Calculated properties

formula; space group; method; remark; result
Bi₃Ga₄S₄; P312; rev-vdW-DF2; -; net moment 0.00 μB/formula unit
Sc₂CoNi; Fm3̄m; PBE; -; net magnetic moment 0.00 μB per formula unit
CoFe; P2₁/m; optB88-vdW; -; net moment 4.22 μB/formula unit
Gd₂Mg₈Bi₇; R3̄m; r2SCAN+rVV10; -; net magnetic moment 0.00 μB/formula unit
MgCd₂Te₃; Cc; HSE06; -; magnetic moment per formula unit 0.00 μB
Lu2ZnS4; Fd-3m; r²SCAN; -; total spin moment per formula unit 0.00 μB
Co(NH3)(NH2)Cl; P1; r2SCAN+rVV10; -; total spin moment 0.00 μB/formula unit
CuFe₂IO₆; R3; r2SCAN+rVV10; -; net magnetic moment 0.00 μB per formula unit
LiFe₂Rh₂IrO₈; P4₃2₁2; r2SCAN+U; -; magnetic moment 0.00 μB/formula unit
ZnGa₅HfN₇; P1; r²SCAN; -; magnetic moment per formula unit 0.00 μB
Zr₃TiAu₄Al₄; C2/m; PBEsol+SOC; another spin order may be lower; net moment 0.81 μB per formula unit
AuCu3-type UGe₃; -; r²SCAN; -; net magnetic moment per formula unit 0.00 μB